With MACE-MPA-0 (machine-learned potential), we obtain for HgNiC4N4S4 [#82] a conventional cell volume of 651.6 Å³ and a number of formula units Z of 2. Calculations on R8 Ge [R-3] with GFN1-xTB (tight binding) yield a conventional cell volume (hexagonal axes, 24 atoms) of 538.2 Å³.